Simulation summary

KGaS2 (C2/c), spin-unpolarized
functional: optB86b-vdW
heat of formation: -1.07 eV/atom

MnCuBe4 (F-43m)
functional: PBE
calculated Eg: 0.00 eV